Simulation summary

We ran SevenNet-0 (machine-learned potential) on δ′-Al$_{3}$Li [Pm$\bar{3}$m, #221] and found that its unit cell volume (Z = 1) is 65.20 Å³ and its volume per atom is 16.30 Å³.
When gold copper lead telluride (Au$_{2}$CuPbTe$_{4}$) [Fmm2, #42] is calculated with PBEsol, the unit cell volume (32 atoms) is 971.4 Å³ and the volume per atom is 30.36 Å³.
We ran PBEsol on manganese aluminum carbide (Mn$_{3}$AlC) [Pm$\bar{3}$m, #221] and found that its unit cell volume (Z = 1) is 53.05 Å³.
We ran PET-MAD-S 1.6 (machine-learned potential) on dititanium nitride [R$\bar{3}$m, #166] and found that its unit cell volume (hexagonal axes) is 112.1 Å³ and its number of formula units Z is 3.
We ran PBEsol on thallium indium selenide (TlIn$_{3}$Se$_{4}$) [P4/nbm, #125] and found that its unit cell volume is 429.1 Å³ and its number of formula units Z is 2.
We ran r2SCAN+rVV10 on C$_{14}$H$_{9}$Fe$_{2}$O$_{7}$PS$_{2}$ [P$\bar{1}$, #2] and found that its unit cell volume (70 atoms) is 854.0 Å³ and its volume per atom is 12.20 Å³.
We ran revPBE on BiAs [R3m] and found that its unit cell volume (hexagonal axes) is 178.5 Å³ and its number of atoms in the cell is 6.
We ran r²SCAN on Ga$_{8}$Hg$_{14}$CuAg$_{8}$GdS$_{32}$ [P1, #1] and found that its unit cell volume is 1507 Å³ and its number of formula units Z is 1.
We ran SevenNet-l3i5 (machine-learned potential) on LuIrCoIn intermetallic [F$\bar{4}$3m, #216] and found that its unit cell volume (16 atoms) is 274.3 Å³.
When ruthenium manganese oxide (RuMnO$_{4}$) [Cmmm, #65] is calculated with PBE (remark: doubtful), the unit cell volume (12 atoms) is 121.2 Å³ and the volume per atom is 10.10 Å³.
When TlI-type tin monosulfide is calculated with LDA, the unit cell volume is 178.0 Å³ and the number of formula units Z is 4.
We ran r²SCAN on VPd$_{2}$Pt intermetallic [P2$_{1}$/m, #11] and found that its unit cell volume (8 atoms) is 118.0 Å³.
We ran PBEsol on t-hafnium oxide and found that its unit cell volume is 64.74 Å³ and its number of formula units Z is 2.
We ran SG4 on VCrIr$_{10}$ intermetallic [Imm2, #44] and found that its unit cell volume (24 atoms) is 328.9 Å³.
When gallium(III) selenide [R$\bar{3}$m, #166] is calculated with r2SCAN+D4, the unit cell volume (hexagonal axes, 15 atoms) is 327.3 Å³.
We ran HSE06 on thallium scandium oxide (TlScO$_{2}$) [R$\bar{3}$m, #166] and found that its unit cell volume (hexagonal axes) is 175.1 Å³, its number of formula units Z is 3 and its volume per atom is 14.59 Å³.